First-principles data

r2SCAN gives Zr3TiO8 in I-42m a unit cell volume of 266.3 Å³, a number of atoms in the cell of 24 and a volume per atom of 11.09 Å³.
LDA predicts that CdBrCl in Cm has a unit cell volume (18 atoms) of 435.6 Å³ and a volume per atom of 24.20 Å³.
vdW-DF predicts that Sr₆Ga₂O in No. 225 has a unit cell volume of 1198 Å³, a number of atoms in the cell of 36 and a volume per atom of 33.27 Å³.
r2SCAN predicts that NiCuBe2 in Fm-3m has a unit cell volume (16 atoms) of 145.9 Å³.
GFN1-xTB (tight binding) predicts that W₃TaSe₈ in No. 187 has a unit cell volume (Z = 1) of 224.5 Å³ and a volume per atom of 18.71 Å³.
r2SCAN predicts that Sc₄CuZn₂Al in No. 166 has a unit cell volume (hexagonal axes) of 439.4 Å³ and a number of formula units Z of 3.
r2SCAN+U+rVV10 gives K₂AgCuCl₆ in No. 12 a unit cell volume (Z = 2) of 478.4 Å³ and a volume per atom of 23.92 Å³.
r2SCAN+rVV10 gives Cu₃Sb₂ in No. 139 a unit cell volume of 686.4 Å³ and a number of formula units Z of 8.